Computed values

## Ti6NO (space group P-31c), (10-10) surface, 8.9 Å film
r²SCAN+D3(BJ) results
remark: doubtful: it includes the strain energy of another functional's geometry
surface energy: 2.6 J/m2